| Compound | Symmetry | System | Method | Remark | Result |
|---|---|---|---|---|---|
| Ag$_{2}$CuO$_{4}$ | Pc | - | r2SCAN+U | - | calculated energy band gap 0.4 eV |
| Ta$_{2}$WMoCo$_{8}$ | P3m1 | - | PBEsol | without LO-TO splitting | top zone-centre optical mode 402 cm⁻¹ |
| orthorhombic perovskite CaZrS$_{3}$ | - | Li at the Ca position (Li$_{Ca}$), in the growth regime where the defect forms most readily | r2SCAN with HSE06 band edges | - | E$_{f}$(q = +1, E$_{F}$ = E$_{VBM}$) 0.77 eV; E$_{f}$(q = 0, E$_{F}$ = E$_{VBM}$) 1.65 eV; E$_{f}$(q = -1, E$_{F}$ = E$_{VBM}$) 1.81 eV |
| MgSe$_{2}$(100) with a MgO(100) overlayer | - | - | r2SCAN+rVV10 | - | work of interfacial separation 0.375 J m-2; shortest interfacial contact distance 2.89 angstrom; interfacial dipole energy -0.212 eV |
| InSbS$_{4}$ | P2/m | uniaxially strained by -1.5% along [010] | rVV10 | - | lowest optical phonon frequency at Γ (imaginary shown as negative) 64.24 cm⁻¹ |
| PbC$_{2}$O$_{4}$ | P$\bar{1}$ | - | r2SCAN+rVV10 | - | average electron effective mass 2.20 m_0 |
| ZnS | P3m1 | (10$\bar{1}$0) biaxial strain, ε$_{∥}$ = +2%, ε$_{⊥}$ = 0 | PET-MAD-S 1.6 (machine-learned potential) | - | lowest optical phonon frequency at Γ (imaginary shown as negative) 27.26 cm⁻¹ |
| CaAl$_{2}$O$_{4}$ | P2$_{1}$/c | electrons | r2SCAN + SOC | - | thermoelectric power at room temperature and a carrier density of 1e+18 cm⁻³ -386 μV K⁻¹; thermoelectric power at room temperature and a carrier density of 1e+19 cm⁻³ -197 μV K⁻¹; thermoelectric power at room temperature and a carrier density of 1e+20 cm⁻³ -60 μV K⁻¹ |